Calculated properties

According to r²SCAN, beta-Ga2O3 (C2/m) has an avg. on-site spring constant k of Ga of 325 N/m and an avg. on-site spring constant k of O of 261 N/m.

At the r²SCAN+U level, BaSr2Fe2O6 (I4/mmm) shows an avg. on-site spring constant k of Ba of 123 N/m, an avg. on-site spring constant k of Sr of 108 N/m, an avg. on-site spring constant k of Fe of 281 N/m and an avg. on-site spring constant k of O of 144 N/m.

According to r²SCAN+rVV10, RuBi4I2 (ruthenium bismuth iodide) (I4/m) has an avg. on-site spring constant k of Ru of 234 N/m, an avg. on-site spring constant k of Bi of 102 N/m and an avg. on-site spring constant k of I of 33 N/m.

According to r²SCAN+U, BaNi(SO4)2 (C2/m) has an avg. on-site spring constant k of Ba of 88 N/m, an avg. on-site spring constant k of Ni of 194 N/m, an avg. on-site spring constant k of S of 1241 N/m and an avg. on-site spring constant k of O of 368 N/m.

According to r²SCAN, NbMnGe (niobium manganese germanide) (P-62m) has an avg. on-site spring constant k of Nb of 168 N/m, an avg. on-site spring constant k of Mn of 152 N/m and an avg. on-site spring constant k of Ge of 203 N/m.

According to r²SCAN, GdCoGa2 (Cmmm) has an avg. on-site spring constant k of Gd of 80 N/m, an avg. on-site spring constant k of Co of 132 N/m and an avg. on-site spring constant k of Ga of 120 N/m.

At the r²SCAN level, sanguite (potassium trichlorocuprate(II)) shows an avg. on-site spring constant k of K of 28 N/m, an avg. on-site spring constant k of Cu of 122 N/m and an avg. on-site spring constant k of Cl of 68 N/m.

At the r²SCAN level, BaCu3O4 (barium copper oxide) (Cmmm) shows an avg. on-site spring constant k of Ba of 91 N/m, an avg. on-site spring constant k of Cu of 240 N/m and an avg. on-site spring constant k of O of 163 N/m.